Within HSE06, the (001) face of rubidium cadmium bromide (RbCdBr3) (Pnma, #62) (top layer Br, then Rb, from the bulk band edges) is found to have an E_vac − E_CBM of 2.82 eV.
Within HSE06, Rb2CdGeCl6 (Fm-3m) is found to have a calculated direct gap E_g^dir of 3.52 eV and a calculated band gap including spin-orbit coupling of 2.62 eV.